{"compound": "VMnAl2", "space_group": "F-43m, no. 216", "method": "r2SCAN meta-GGA", "CIELAB lightness L*": 75, "a* coordinate in CIELAB color space": 4, "CIELAB yellow-blue coordinate b*": 6, "chroma C*": 7}
{"compound": "Sr2Cu2ZnAl", "space_group": "Ibam", "method": "r2SCAN meta-GGA", "CIELAB lightness L*": 87, "a* coordinate in CIELAB color space": -2, "CIELAB yellow-blue coordinate b*": 10, "chroma C*": 10}